Crystal	Space group	Method	Result
Au2LaGe3	#139	r²SCAN	calculated band gap with spin-orbit coupling 0.00 eV
PdSe2S4Br2	#2	r²SCAN+rVV10	energy above hull 35 meV/atom; cohesive energy 2.93 eV/atom; density 4.02 g/cm³
Ga2SiF6	#58	r²SCAN	energy above hull 104 meV/atom; cohesive energy 4.37 eV/atom; density 3.05 g/cm³
K3SeBrF6	#127	r²SCAN shifted to the HSE06 gap	refractive index at long wavelengths 1.59; electronic permittivity 2.54; refractive index at 589 nm 1.62; birefringence at long wavelengths 0.019; birefringence at 589 nm 0.019; Abbe number 35
SrAgZn	Imm2	r²SCAN	mean Bader basin volume (Sr) 20.5 Å³; mean Bader basin volume (Ag) 29.4 Å³; mean Bader basin volume (Zn) 24.0 Å³
PaNaK2Br8	#10	r²SCAN+rVV10 shifted to the HSE06 gap	refractive index at 589 nm (perpendicular to the ab plane) 1.81; refractive index at 589 nm (along a) 1.83; refractive index at 589 nm (along b) 1.88
Tl2Cs3Br5Cl2	#139	HSE	calculated band gap 0.00 eV
CuTlBr5	#15	r²SCAN+U+rVV10	sizes of spin moments (with spin-orbit coupling, Cu) 0.33 μB